Crystal; Space group; Case; Theory; Remark; Linear specific heat coefficient γ [mJ/(mol K²)]; expt.
MgLaRh₄; F4̄3m; -; PBEsol+DMFT; -; 13.626; -
Co₂C; Pnnm; -; PBEsol+DMFT; -; 9.666; -
CoCu₇; P2/m; -; PBEsol+DMFT; -; 29.432; -
Ti₄N₃O; Cmmm; same cell size and shape as Zr₄N₃O; PBEsol+DMFT; -; 13.224; -
Hf2VCN2; Imm2; -; PBEsol+DMFT; not the ground state; 13.872; -
YNi₃Al₂; Cmmm; -; PBEsol+DMFT; -; 14.280; -
A15 V₃Ga; Pm3̄n; -; PBEsol+DMFT; -; 30.640; Sommerfeld coefficient 96.8 mJ/(mol K²)
CV₂; Pbcn; 10 GPa; PBEsol+DMFT; -; 4.344; VC0.5 (alloy, orthorhombic, Pbcn) at ambient pressure: Sommerfeld coefficient 2.27 mJ/(mol K²)